Formula  Space group  Method  Result
TaNbN2  C2, #5  LDA  cell volume (24 atoms) 251.9 Å³; volume per atom 10.50 Å³
BaIn2O4  P6322, #182  SevenNet-0 (machine-learned potential)  unit cell volume 281.9 Å³; number of formula units Z 2
LaAg4Ga2  I4/mmm  rMS-RPBEl  cell volume V (Z = 2) 271.2 Å³; volume per atom 19.37 Å³
GdFe4Ga2  Pnnm, #58  PBE+U  cell volume V 212.2 Å³; number of formula units Z 2